Cmcm YBO3(100) on Fm-3m PbS(100)
functional: r2SCAN+rVV10
work of separation: 0.878 J/m²
shortest distance across: 2.52 Å
interface dipole: -0.544 eV